rhombohedral In₃GaP₃Sb (space group R3m) by MACE-MPA-0 (machine-learned potential) → unit cell volume (hexagonal axes) 656.0 Å³, number of formula units Z 3
hexagonal AgBiSe₂ (space group P6₃mc) by r²SCAN+rVV10 → unit cell volume 196.6 Å³, number of atoms in the cell 8, volume per atom 24.58 Å³
triclinic WOF₄ (space group P1̄) by DFT (PBEsol) (remark: it relaxed far from the starting structure) → unit cell volume 452.2 Å³, number of atoms in the cell 24
tetragonal CuO (space group P4₂/mmc) by DFT (PBEsol) → unit cell volume (Z = 2) 43.26 Å³
cubic Ag₂CoSn (space group Fm3̄m) by DFT (PBE) → unit cell volume (16 atoms) 283.9 Å³
Na3GaI4 (space group I4/mmm) by MACE-MPA-0 (machine-learned potential) → unit cell volume 571.4 Å³, number of formula units Z 2, volume per atom 35.71 Å³
monoclinic La₃P₂Se (space group C2/m) by HSE06 hybrid DFT → unit cell volume (12 atoms) 333.5 Å³, volume per atom 27.79 Å³
tetragonal MgCdSiS₄ (space group I4̄) by r2SCAN meta-GGA → unit cell volume 318.2 Å³, number of formula units Z 2